With DFT (r2SCAN), we obtain for AgAuCuZn (Pmmm) a volume of the conventional unit cell (4 atoms) of 59.88 Å³ and a volume per atom of 14.97 Å³.